formula, space group, functional, result
ordered Hf0.25Zr0.5Ti0.25O2, "P2/m, #10", r2SCAN meta-GGA, unit cell volume (12 atoms) 146.0 Å³; volume per atom 12.16 Å³
GaSBr, C2/m, PET-OMat-S+D3(BJ) (machine-learned potential), unit cell volume (12 atoms) 311.2 Å³
Y16PdAl15O48, P-1, GGA-PBEsol, cell volume V (Z = 1) 820.8 Å³
rock-salt SrO, Fm-3m, PET-OMat-S (machine-learned potential), cell volume V (Z = 4) 140.9 Å³
KInSe2, "P-4m2, #115", optB88-vdW, volume of the unit cell (Z = 1) 142.4 Å³
Sr3Nb2SnO9, "P4/mmm, #123", SevenNet-l3i5 (machine-learned potential), unit-cell volume (15 atoms) 207.5 Å³; volume per atom 13.83 Å³
Nb2Br5Cl3, Cm, PET-OMat-S+D3(BJ) (machine-learned potential), unit cell volume 553.5 Å³; number of atoms in the cell 20
TiTaO4, "Pmn2_1, #31", GGA-PBEsol, unit cell volume 133.1 Å³; number of formula units Z 2
Sr3GdRhO6, R-3c, r2SCAN meta-GGA, cell volume V (hexagonal axes) 947.8 Å³; number of atoms in the cell 66
Mg4PdBi, C2/c, r2SCAN meta-GGA, unit cell volume 550.1 Å³; number of formula units Z 4
ordered Ba0.25Ca0.75ZnGe, "C2/m, #12", PET-OMAD-S (machine-learned potential), volume of the conventional unit cell (24 atoms) 537.2 Å³; volume per atom 22.38 Å³
Mg5NiAu4, "P4/mmm, #123", r2SCAN meta-GGA, volume of the conventional unit cell (10 atoms) 167.5 Å³
HfSiO4 (hafnium silicate), "I-4m2, #119", GGA-PBE, volume of the conventional unit cell 138.1 Å³; number of formula units Z 2
ZrFe2P2, "Pnma, #62", r2SCAN meta-GGA, conventional cell volume (20 atoms) 252.2 Å³; volume per atom 12.61 Å³
Hf2CoNiSi2Ge2, "Pm, #6", SevenNet-l3i5 (machine-learned potential), cell volume V 124.4 Å³; number of atoms in the cell 8
Al5P2AsBi2, "I-4m2, #119", HISS, conventional cell volume 495.4 Å³; number of formula units Z 2; volume per atom 24.77 Å³